* Ni2TiGa (P63/mmc): DFT-r2SCAN interband contribution to ε2 at 0.5 eV 17, interband contribution to ε2 at 0.75 eV 20, interband contribution to ε2 at 1 eV 32, interband contribution to ε2 at 1.25 eV 17, interband contribution to ε2 at 1.5 eV 16, interband contribution to ε2 at 2 eV 29
* FeCo3Ir4 (I4/mmm): DFT-r2SCAN interband contribution to ε2 at 0.5 eV 113, interband contribution to ε2 at 0.75 eV 88, interband contribution to ε2 at 1 eV 64, interband contribution to ε2 at 1.25 eV 60, interband contribution to ε2 at 1.5 eV 57, interband contribution to ε2 at 2 eV 39
* Ta4VSi3 (I4/mcm): DFT-r2SCAN interband contribution to ε2 at 0.5 eV 75, interband contribution to ε2 at 0.75 eV 47, interband contribution to ε2 at 1 eV 37, interband contribution to ε2 at 1.25 eV 28, interband contribution to ε2 at 1.5 eV 26, interband contribution to ε2 at 2 eV 26
* Np (Pnma): DFT-r2SCAN interband contribution to ε2 at 0.5 eV 114, interband contribution to ε2 at 0.75 eV 90, interband contribution to ε2 at 1 eV 77, interband contribution to ε2 at 1.25 eV 66, interband contribution to ε2 at 1.5 eV 59, interband contribution to ε2 at 2 eV 42
* ScIn5 (Cmmm): DFT-r2SCAN interband contribution to ε2 at 3 eV 12, interband contribution to ε2 at 5 eV 3.0
* Zr5Ir6In (Immm): DFT-r2SCAN interband contribution to ε2 at 0.5 eV 33, interband contribution to ε2 at 0.75 eV 41, interband contribution to ε2 at 1 eV 33, interband contribution to ε2 at 1.25 eV 31, interband contribution to ε2 at 1.5 eV 30, interband contribution to ε2 at 2 eV 24
* AuGe2Se2 (C2/m): r2SCAN+rVV10 interband contribution to ε2 at 0.5 eV 9.3, interband contribution to ε2 at 0.75 eV 10, interband contribution to ε2 at 1 eV 11, interband contribution to ε2 at 1.25 eV 7.9, interband contribution to ε2 at 1.5 eV 7.4, interband contribution to ε2 at 2 eV 16
* AgOs2O2Br6 (Cm): r2SCAN+rVV10 interband contribution to ε2 at 3 eV 3.4, interband contribution to ε2 at 5 eV 5.2